Computed values

HgCdTe2 [P-4m2], Hg 4f7/2 core level; DFT-HSE06; core-electron binding energy (CEBE) measured from the VB top 98.51 eV